crystal & symmetry & method & result \\
\hline
FrPdSe$_{2}$ & Cmcm & HSE06 & unit cell volume (Z = 4) 679.4 Å³; volume per atom 42.46 Å³ \\
Cs3AuTe & No. 194 & r2SCAN+D3(BJ) & unit cell volume 610.4 Å³; number of formula units Z 2 \\